First-principles data

Q: What does r²SCAN+rVV10 give for Ti5Ni3 [P4/mmm]?
A: The unit-cell volume (8 atoms) is 112.9 Å³.

Q: What does PET-MAD-S 1.6 (machine-learned potential) give for ordered In1.5Ga0.5O3 [R3]?
A: The conventional cell volume (hexagonal axes) is 356.3 Å³ and the number of atoms in the cell is 30.

Q: What does rigid-ion Morse (force field) give for alpha-quartz GeO2 [P3_221]?
A: The unit-cell volume (Z = 3) is 149.6 Å³.

Task: estimate the DFT (PBEsol) result for ordered Sn0.25Ge0.75 [R3m].
Answer: cell volume V (hexagonal axes) 308.6 Å³ and number of atoms in the cell 12

Task: estimate the DFT (PBEsol) result for Mg3BN3 [P4/mmm].
Answer: cell volume 74.51 Å³, number of atoms in the cell 7 and volume per atom 10.64 Å³

Q: What does r²SCAN+D3(BJ)-ATM give for In3GaSe4 [R3m]?
A: The unit cell volume (hexagonal axes) is 683.0 Å³ and the number of formula units Z is 3.

Task: estimate the DFT (PBEsol) result for Pd2Ag2Al [I4/mmm].
Answer: cell volume 151.3 Å³ and number of formula units Z 2

Q: What does SevenNet-0 (machine-learned potential) give for Ca3ZnAl3Sn2 [P-62m]?
A: The volume of the conventional unit cell (Z = 1) is 210.2 Å³ and the volume per atom is 23.36 Å³.

Q: What does SCAN+rVV10 give for zinc-blende LiF [F-43m]?
A: The unit cell volume is 77.05 Å³ and the number of atoms in the cell is 8.

Q: What does PET-OMat-S (machine-learned potential) give for BaI2 [Pnma]?
A: The volume of the unit cell is 532.3 Å³ and the number of formula units Z is 4.

Task: estimate the hybrid DFT (HSE06) result for A15 Fe.
Answer: volume of the conventional unit cell 101.9 Å³, number of atoms in the cell 8 and volume per atom 12.73 Å³

Task: estimate the SevenNet-0 (machine-learned potential) result for LiSbF4 [R-3m].
Answer: cell volume (hexagonal axes, 18 atoms) 238.1 Å³

Task: estimate the RPBE result for rock-salt GaAs [Fm-3m].
Answer: unit cell volume 161.4 Å³ and number of formula units Z 4

Q: What does DFT (PBE) give for cubic double perovskite ScPb2SbO6?
A: The unit cell volume is 549.2 Å³ and the number of atoms in the cell is 40.

Task: estimate the r²SCAN+rVV10 result for RuPdSb [F-43m].
Answer: cell volume V 220.2 Å³ and number of formula units Z 4

Task: estimate the AM05 result for ordered In0.25Ga0.75As0.5Sb0.5 [Amm2].
Answer: volume of the unit cell 442.8 Å³ and number of atoms in the cell 16

Q: What does DFT (PBEsol) give for TaCu2Al [Cmmm]?
A: The conventional cell volume is 108.9 Å³ and the number of atoms in the cell is 8.

Task: estimate the DFT (r2SCAN) result for Hf2WSi2 [P4/mbm].
Answer: unit cell volume 165.1 Å³ and number of atoms in the cell 10

Q: What does PET-MAD-S 1.6+D3(BJ) (machine-learned potential) give for Mg3ZnTe4 [I-42m]?
A: The cell volume V is 508.1 Å³ and the number of formula units Z is 2.

Q: What does rVV10 give for TaMo2WTe8 [Imm2]?
A: The unit cell volume is 653.1 Å³, the number of atoms in the cell is 24 and the volume per atom is 27.21 Å³.

Task: estimate the DFT (r2SCAN) result for Lu3NiPd2In3 [P-62m].
Answer: unit-cell volume 181.3 Å³ and number of atoms in the cell 9

Q: What does DFT (PBEsol) give for TiNbRu4Al2 [Pmm2]?
A: The volume of the unit cell is 114.9 Å³, the number of formula units Z is 1 and the volume per atom is 14.36 Å³.

Q: What does DFT (r2SCAN) give for VS [P-6m2]?
A: The unit cell volume is 26.26 Å³ and the number of atoms in the cell is 2.

Task: estimate the DFT (LDA) result for CoMgSb [F-43m].
Answer: unit cell volume 206.6 Å³ and number of formula units Z 4